Simulation summary

formula & symmetry & system & functional & remark & result \\
\hline
amorphous Sn70Si30 oxide & - & - & r²SCAN+rVV10 & a learned potential made the glass & dens. 5.284 g/cm³; tensile modulus 99.197 GPa; average cation CN 5.210; average bond length 1.959 angstrom; formation energy relative to the pure elements -2.050 eV/atom \\
Fe2CoPt & I-4m2 & (100) surface, 7.2 Å film & HSE06 & doubtful: the cells may be in different spin or electronic states, so their differences needn't come from the stated change & magnetization M 2.20 μB per atom \\
3R-FeAgO₂ & - & - & r²SCAN+U & - & compression modulus 149 GPa \\
Bi₃Ti₂Sb & Fmm2, no. 42 & - & r2SCAN & - & 5s orbital population per Sb atom (occupied states) 1.7; mean energy of the filled antimony 5s states measured from the Fermi level -9.40 eV; 5p orbital population per Sb atom (occupied states) 3.5; mean energy of the filled antimony 5p states measured from the Fermi level -3.06 eV \\